The (100) surface of Zn2CdTe3 (Cmc21) (19.7 Å film) was studied in SG4, where its E_vac − E_VBM equals 5.12 eV.
a-Se-Ge-As (30 at.% Ge and 5 at.% As, balance Se) was studied in r²SCAN+rVV10 (remark: a learned potential made the glass), where its density equals 4.15 g/cc.
Al₃Pd₂RhZr₃ (P-62m) was studied in r2SCAN meta-GGA, where its plasma energy equals 3.35 eV, its Fermi velocity v_F (rms) equals 3.71 ×10⁵ m/s, its bulk resistivity × electron mean free path equals 17.1 ×10⁻¹⁶ Ω m², its minimum unscreened plasma frequency equals 1.90 eV, its Drude plasma energy (maximum over directions) equals 5.15 eV and its ρλ along the most favorable axis equals 7.59 ×10⁻¹⁶ Ω m².
HgK₂P₂Rb₂ (R-3m) was studied in r²SCAN+rVV10, where its VB1–VB2 splitting equals 0.14 eV.
Within r²SCAN+U, Fe3OF5 (C2/m) is found to have a maximum phonon wavenumber of 746 1/cm, an average phonon frequency of 284 1/cm, a Debye characteristic temperature from the first moment of the phonon spectrum of 545 K, a largest gap in the phonon spectrum of 47 1/cm, a zero-point energy (ZPE) of 52.8 meV/atom and a c_v at 298 K of 0.677 J/(g K).
Within DFT-LDA, the (100) surface of Be2SnGeP4 (I-4) (5.3 Å film) (remark: doubtful: the cells may differ in a second way, such as a distortion that only some of them made, so their differences needn't come from the stated change) is found to have an E_vac − E_CBM of 4.61 eV.
ZrSi₂ (010) on a MgGeN₂ (100) substrate was studied in r²SCAN+rVV10, where its d_min (film–substrate) equals 2.10 Å.
Ni₈Y₃Zn (R3m) was studied in r2SCAN meta-GGA, where its width of the energy range where the principal components of Re ε differ in sign equals 0.00 eV and its interband ε_2 averaged over 800–2500 nm equals 50.
Ga₆Mg₄Te₁₃ (I-43m) was studied in r²SCANh, where its computed band gap equals 1.42 eV.
Br₂Cl₂Os (Cmmm) was studied in r²SCAN+rVV10, where its mean Os spin magnetic moment including the spin polarization it induces equals 2 μ_B.
Within r2SCAN meta-GGA, Cs2CdSnO4 (I-4) is found to have a main component V_zz of the EFG tensor at Cd of 7.53 ×10²¹ V/m², an asymmetry parameter of the electric field gradient at Cd of 0.00, a main component V_zz of the EFG tensor at Sn of 4.47 ×10²¹ V/m², an asymmetry parameter of the electric field gradient at Sn of 0.00, a main component V_zz of the EFG tensor at O of 9.22 ×10²¹ V/m² and an asymmetry parameter of the electric field gradient at O of 0.25.
Within RPA@r²SCAN, Bi2AsTe (R-3m) is found to have a formation energy from the elements of 0.00 eV atom⁻¹.
Within r2SCAN meta-GGA, perovskite O₃PrRh is found to have a maximum phonon wavenumber of 621 1/cm, a highest LO phonon frequency at Γ of 621 1/cm, an average phonon frequency of 329 1/cm, a Debye characteristic temperature from the first moment of the phonon spectrum of 631 K, a largest gap in the phonon spectrum of 0 1/cm and a zero-point energy (ZPE) of 61.2 meV/atom.
Within r²SCAN+U, Cr₃O₂₄P₆Sb (P1) is found to have a K/μ of 1.39, a longitudinal sound velocity of 6.22 km s⁻¹, a speed of sound (transverse waves) of 3.77 km s⁻¹, a mean sound velocity v_m of 4.17 km s⁻¹, a Debye characteristic temperature of 535 K and a minimum lattice thermal conductivity κ_min of 1.4 W/m·K.
Within r²SCAN+rVV10, C₂₀H₁₄Cl₆Hg₃N₄ (P-1) is found to have an energy above the convex hull of 275 meV/atom, an E_coh of 4.72 eV atom⁻¹, a density of 3.00 g/cc and a ΔH_f (incl. SOC) of -0.119 eV atom⁻¹.
Within r²SCAN+rVV10, Ba3InS4Cl (I4/mcm) (at 300 K) is found to have a κ_L of 0.71 W/m·K, an isotopically pure κ_ph of 0.71 W/m·K, a lattice thermal conductivity κ_L for 100 nm grains of 0.61 W/m·K, a thermal diffusivity α (lattice only) of 0.50 mm²/s, a C_V per unit volume of 1.41 MJ/(m³ K) and an anharmonic phonon line width in % of frequency (heat-capacity-weighted average) of 7.9.